{"formula": "SnO2-Ga2O3 glass (molar ratio 85.1:14.9)", "xc": "r²SCAN with HSE06's shift", "remark": "a learned potential made the glass", "refractive index n at λ = 633 nm": 2.046}
{"formula": "TiO2-doped SiO2 glass (5 mol% TiO2)", "xc": "r²SCAN with HSE06's shift", "remark": "a learned potential made the glass", "refractive index n at λ = 633 nm": 1.487}